Calculated properties

Formula & Space group & System & Theory & Remark & Formation enthalpy [eV atom⁻¹] \\
\hline
trigonal Ti3S5O & No. 157 & - & rVV10 & - & -1.7 \\
monoclinic C3H9ClSi & No. 11 & - & DFT (LDA) & doubtful: it includes the strain energy of another functional's geometry & -0.5 \\
tetragonal CaNiGa6 & No. 123 & - & DFT-r2SCAN & - & -0.4 \\
tetragonal CaYIr2 & No. 123 & - & DFT-r2SCAN & - & -0.5 \\
MnPtSbO6 & C2/c & - & r²SCAN+U & - & -1.4 \\
hexagonal LaCuSn & No. 186 & - & DFT-PBEsol & - & -0.6 \\
Ga7As2Sb5 & R3m & - & optB88-vdW & doubtful: it includes the strain energy of another functional's geometry & -0.2 \\
rhombohedral Hf3VTe8 & No. 166 & - & GAM & doubtful: it includes the strain energy of another functional's geometry & -0.2 \\
InxRh1−xN (x = 0.875) & No. 186 & random-alloy phase & DFT-r2SCAN & - & 0.1 \\